Calculated properties

When monoclinic Ag1 Ba1 F5 [C2/c] is calculated with r2SCAN shifted to the HSE06 gap, the static index of refraction (electronic only) is 1.76, the optical permittivity ε_opt is 3.11, the refractive index n (λ = 589 nm) is 1.85, the long-wavelength birefringence is 0.374, the birefringence at 589 nm is 0.492 and the direct absorption onset at α = 1 μm⁻¹ is 3.14 eV.

When cubic Rb1 S3 U1 [Pm3̄m] is calculated with r2SCAN+rVV10 shifted to the HSE06 gap, the static index of refraction (electronic only) is 2.81, the optical permittivity ε_opt is 7.90, the refractive index n (λ = 589 nm) is 2.79, the direct absorption onset at α = 1 μm⁻¹ is 1.58 eV, the calculated onset–gap separation (E_onset − E_gap) is 0.00 eV and the direct absorption onset at α = 10 μm⁻¹ is 1.71 eV.

When trigonal Au3 Fr1 S2 [P3̄m1] is calculated with r2SCAN+rVV10 shifted to the HSE06 gap, the static index of refraction (electronic only) is 2.42, the optical permittivity ε_opt is 5.86, the refractive index n (λ = 589 nm) is 2.60, the long-wavelength birefringence is 0.218, the birefringence at 589 nm is 0.304 and the Abbe number is 9.2.

We ran r2SCAN+rVV10 shifted to the HSE06 gap on monoclinic Cl6 Fr1 Os1 [C2/c] and found that its static index of refraction (electronic only) is 2.10, its optical permittivity ε_opt is 4.42, its refractive index n (λ = 589 nm) is 2.36, its long-wavelength birefringence is 0.044, its birefringence at 589 nm is 0.151 and its direct absorption onset at α = 1 μm⁻¹ is 2.34 eV.

When rhombohedral S8 Sb3 Ti1 Tl3 [R3̄m] is calculated with r2SCAN+rVV10 shifted to the HSE06 gap, the static index of refraction (electronic only) is 3.91, the optical permittivity ε_opt is 15.3, the refractive index n (λ = 589 nm) is 3.45, the long-wavelength birefringence is 0.520, the birefringence at 589 nm is 1.340 and the direct absorption onset at α = 1 μm⁻¹ is 1.18 eV.

We ran r2SCAN shifted to the HSE06 gap+SOC on monoclinic Bi1 K1 P2 S6 [P2₁] and found that its static index of refraction (electronic only) is 2.50, its optical permittivity ε_opt is 6.26, its refractive index n (λ = 589 nm) is 2.77, its long-wavelength birefringence is 0.093, its birefringence at 589 nm is 0.127 and its direct absorption onset at α = 1 μm⁻¹ is 2.53 eV.

We ran r2SCAN shifted to the HSE06 gap on cubic Lu1 O6 Ra2 Ru1 [Fm3̄m] and found that its static index of refraction (electronic only) is 2.32, its optical permittivity ε_opt is 5.40, its refractive index n (λ = 589 nm) is 2.50, its direct absorption onset at α = 1 μm⁻¹ is 2.79 eV, its calculated onset–gap separation (E_onset − E_gap) is 0.58 eV and its direct absorption onset at α = 10 μm⁻¹ is 2.88 eV.

When tetragonal Ni1 Ru1 Sb2 Zr2 [I4̄2d] is calculated with r2SCAN shifted to the HSE06 gap, the static index of refraction (electronic only) is 4.08, the optical permittivity ε_opt is 16.7, the refractive index n (λ = 589 nm) is 5.33, the long-wavelength birefringence is 0.009, the birefringence at 589 nm is 0.505 and the direct absorption onset at α = 1 μm⁻¹ is 1.49 eV.

When monoclinic La1 Se4 Si1 Tl1 [P2₁] is calculated with r2SCAN+rVV10 shifted to the HSE06 gap, the static index of refraction (electronic only) is 2.58, the optical permittivity ε_opt is 6.65, the refractive index n (λ = 589 nm) is 2.77, the long-wavelength birefringence is 0.055, the birefringence at 589 nm is 0.061 and the Abbe number is 11.

We ran r2SCAN shifted to the HSE06 gap on monoclinic Cu₂(SeO₃)₂·H₂O [P2₁/c] and found that its static index of refraction (electronic only) is 1.86, its optical permittivity ε_opt is 3.46, its refractive index n (λ = 589 nm) is 1.90, its long-wavelength birefringence is 0.124, its birefringence at 589 nm is 0.141 and its Abbe number is 25.

When orthorhombic Ce1 Rh1 Se3 [Pnma] is calculated with r2SCAN shifted to the HSE06 gap, the static index of refraction (electronic only) is 4.09, the optical permittivity ε_opt is 16.7, the refractive index n (λ = 589 nm) is 3.79, the long-wavelength birefringence is 0.609, the birefringence at 589 nm is 0.514 and the direct absorption onset at α = 1 μm⁻¹ is 0.92 eV.

When SrUCl6 [R-3] is calculated with r2SCAN+U shifted to the HSE06 gap, the static index of refraction (electronic only) is 1.72, the optical permittivity ε_opt is 2.94, the refractive index n (λ = 589 nm) is 1.74, the long-wavelength birefringence is 0.003, the birefringence at 589 nm is 0.004 and the Abbe number is 34.

We ran r2SCAN+U+rVV10 shifted to the HSE06 gap on monoclinic Cl6 Mg1 Ti1 Tl1 [Cc] and found that its static index of refraction (electronic only) is 1.82, its optical permittivity ε_opt is 3.30, its refractive index n (λ = 589 nm) is 1.86, its long-wavelength birefringence is 0.024, its birefringence at 589 nm is 0.030 and its direct absorption onset at α = 1 μm⁻¹ is 2.85 eV.

When NaBa3Pu2O9 [Cm] is calculated with r2SCAN shifted to the HSE06 gap, the static index of refraction (electronic only) is 2.08, the optical permittivity ε_opt is 4.31, the refractive index n (λ = 589 nm) is 2.17, the long-wavelength birefringence is 0.062, the birefringence at 589 nm is 0.111 and the direct absorption onset at α = 1 μm⁻¹ is 2.62 eV.

We ran r2SCAN shifted to the HSE06 gap on monoclinic Ca1 Ga2 Ge1 O6 [C2/c] and found that its static index of refraction (electronic only) is 1.75, its optical permittivity ε_opt is 3.05, its refractive index n (λ = 589 nm) is 1.77, its long-wavelength birefringence is 0.049, its birefringence at 589 nm is 0.050 and its Abbe number is 45.

We ran r2SCAN shifted to the HSE06 gap on tetragonal ordered MgSe₀.₅S₀.₅ [P4̄m2] and found that its static index of refraction (electronic only) is 2.03, its optical permittivity ε_opt is 4.10, its refractive index n (λ = 589 nm) is 2.09, its long-wavelength birefringence is 0.005, its birefringence at 589 nm is 0.006 and its Abbe number is 21.

When orthorhombic F5 K1 Na1 Nb1 O1 [Pna2₁] is calculated with r2SCAN shifted to the HSE06 gap, the static index of refraction (electronic only) is 1.51, the optical permittivity ε_opt is 2.28, the refractive index n (λ = 589 nm) is 1.53, the long-wavelength birefringence is 0.090, the birefringence at 589 nm is 0.097 and the Abbe number is 54.

When CuNiTeO6 [P42nm] is calculated with r2SCAN+U shifted to the HSE06 gap, the static index of refraction (electronic only) is 3.12, the optical permittivity ε_opt is 9.71, the refractive index n (λ = 589 nm) is 4.55, the long-wavelength birefringence is 0.337, the birefringence at 589 nm is 0.675 and the direct absorption onset at α = 1 μm⁻¹ is 1.50 eV.

We ran r2SCAN shifted to the HSE06 gap on monoclinic Cu1 Pa1 S4 Sr1 [P2₁/m] and found that its static index of refraction (electronic only) is 3.00, its optical permittivity ε_opt is 9.00, its refractive index n (λ = 589 nm) is 3.10, its long-wavelength birefringence is 0.430, its birefringence at 589 nm is 0.476 and its direct absorption onset at α = 1 μm⁻¹ is 1.39 eV.

We ran r2SCAN shifted to the HSE06 gap on orthorhombic Ga5 P3 Se3 [Pmm2] and found that its static index of refraction (electronic only) is 2.80, its optical permittivity ε_opt is 7.85, its refractive index n (λ = 589 nm) is 3.06, its long-wavelength birefringence is 0.041, its birefringence at 589 nm is 0.043 and its direct absorption onset at α = 1 μm⁻¹ is 2.34 eV.

When monoclinic Ca2 O6 Re1 Ti1 [P2₁/m] is calculated with r2SCAN+U shifted to the HSE06 gap, the static index of refraction (electronic only) is 2.58, the optical permittivity ε_opt is 6.66, the refractive index n (λ = 589 nm) is 3.14, the long-wavelength birefringence is 0.136, the birefringence at 589 nm is 0.298 and the direct absorption onset at α = 1 μm⁻¹ is 2.46 eV.

When orthorhombic Ba1 Mo2 O11 Se2 [Cmc2₁] is calculated with r2SCAN shifted to the HSE06 gap, the static index of refraction (electronic only) is 1.99, the optical permittivity ε_opt is 3.97, the refractive index n (λ = 589 nm) is 2.05, the long-wavelength birefringence is 0.037, the birefringence at 589 nm is 0.042 and the Abbe number is 23.

We ran r2SCAN shifted to the HSE06 gap on monoclinic Ga10 Ge1 O20 Sr3 [C2/m] and found that its static index of refraction (electronic only) is 1.77, its optical permittivity ε_opt is 3.15, its refractive index n (λ = 589 nm) is 1.80, its long-wavelength birefringence is 0.030, its birefringence at 589 nm is 0.031 and its Abbe number is 44.

When monoclinic Cl6 Sr2 V1 [P2₁/c] is calculated with r2SCAN+U+rVV10 shifted to the HSE06 gap, the static index of refraction (electronic only) is 1.77, the optical permittivity ε_opt is 3.14, the refractive index n (λ = 589 nm) is 1.79, the long-wavelength birefringence is 0.017, the birefringence at 589 nm is 0.018 and the Abbe number is 47.

We ran r2SCAN+rVV10 shifted to the HSE06 gap on C4H10N2O2 [Pnma] and found that its static index of refraction (electronic only) is 1.52, its optical permittivity ε_opt is 2.30, its refractive index n (λ = 589 nm) is 1.53, its long-wavelength birefringence is 0.181, its birefringence at 589 nm is 0.194 and its Abbe number is 55.

We ran r2SCAN shifted to the HSE06 gap on orthorhombic Al1 Ca3 P3 [Cmce] and found that its static index of refraction (electronic only) is 2.73, its optical permittivity ε_opt is 7.46, its refractive index n (λ = 589 nm) is 3.13, its long-wavelength birefringence is 0.053, its birefringence at 589 nm is 0.121 and its direct absorption onset at α = 1 μm⁻¹ is 2.25 eV.

We ran r2SCAN shifted to the HSE06 gap on monoclinic MgPdCm₂O₆ [P2₁/c] and found that its static index of refraction (electronic only) is 2.36, its optical permittivity ε_opt is 5.55, its refractive index n (λ = 589 nm) is 2.47, its long-wavelength birefringence is 0.036, its birefringence at 589 nm is 0.041 and its Abbe number is 14.

We ran r2SCAN+rVV10 shifted to the HSE06 gap on BaTe2 [C2/m] and found that its static index of refraction (electronic only) is 3.02, its optical permittivity ε_opt is 9.09, its refractive index n (λ = 589 nm) is 3.21, its long-wavelength birefringence is 1.294, its birefringence at 589 nm is 1.694 and its direct absorption onset at α = 1 μm⁻¹ is 0.77 eV.

We ran r2SCAN shifted to the HSE06 gap on LiSr2CuAs2 [P-6m2] and found that its static index of refraction (electronic only) is 3.01, its optical permittivity ε_opt is 9.07, its refractive index n (λ = 589 nm) is 3.46, its long-wavelength birefringence is 0.189, its birefringence at 589 nm is 0.024 and its direct absorption onset at α = 1 μm⁻¹ is 1.28 eV.

When orthorhombic Cl5 Rb1 Tl2 V1 [Immm] is calculated with r2SCAN+U+rVV10 shifted to the HSE06 gap, the static index of refraction (electronic only) is 1.88, the optical permittivity ε_opt is 3.53, the refractive index n (λ = 589 nm) is 1.93, the long-wavelength birefringence is 0.071, the birefringence at 589 nm is 0.083 and the Abbe number is 25.

We ran r2SCAN+rVV10 shifted to the HSE06 gap on CmPoCl [Pnma] and found that its static index of refraction (electronic only) is 2.99, its optical permittivity ε_opt is 8.95, its refractive index n (λ = 589 nm) is 3.84, its long-wavelength birefringence is 0.119, its birefringence at 589 nm is 0.291 and its direct absorption onset at α = 1 μm⁻¹ is 1.97 eV.

We ran r2SCAN+rVV10 shifted to the HSE06 gap on triclinic C₁₈H₁₂F₄I₂N₂ [P1̄] and found that its static index of refraction (electronic only) is 1.82, its optical permittivity ε_opt is 3.31, its refractive index n (λ = 589 nm) is 1.87, its long-wavelength birefringence is 0.492, its birefringence at 589 nm is 0.552 and its Abbe number is 23.